* FeZr6Cl15 (space group Im-3m): r²SCAN+rVV10 calculated least direct gap 0.35 eV
* CuZnIrO4 (space group Imma): r²SCAN sizes of spin moments (with spin-orbit coupling, Cu) 0.60 μB, sizes of spin moments (with spin-orbit coupling, Ir) 0.32 μB
* K4CdCl6 (space group R-3c): r²SCAN+rVV10 shifted to the HSE06 gap refractive index at long wavelengths 1.64, electronic permittivity 2.69, refractive index at 589 nm 1.66, birefringence at long wavelengths 0.004, birefringence at 589 nm 0.004, Abbe number 45 [observed: refractive index 1.5907 (at 589 nm, along c, 298 K), size of the birefringence 0.0001]
* Y4CO (space group P2/m): r²SCAN+rVV10 electrons per atom (filled shells, Y 4d) 1.9, band centre from the Fermi level (filled shells, Y 4d) -1.84 eV, electrons per atom (filled shells, C 2p) 3.3, band centre from the Fermi level (filled shells, C 2p) -2.26 eV, electrons per atom (filled shells, O 2p) 4.9, band centre from the Fermi level (filled shells, O 2p) -5.79 eV
* Sr3CoTaO7 (space group I4mm): r²SCAN+U formation energy -2.88 eV per atom
* CaNi2Al (space group P63/mmc): r²SCAN wavelength (dip in reflectance) 560 nm, reflectance (dip in reflectance) 48 %
* calcite-type VBO3, start: r²SCAN: spin-polarised G0W0@r²SCAN (with r²SCAN+U's spin-orbit coupling added) splitting of the conduction edge between the spins by G0W0 from r2SCAN with spin-orbit coupling 1.32 eV, margin from the conduction edge up to the lowest empty d level by G0W0 from r2SCAN with spin-orbit coupling 0.00 eV
* ErCl3 (space group C2/m): vdW-DF2 formation energy -2.58 eV per atom [observed: formation enthalpy -958 kJ/mol (monoclinic)]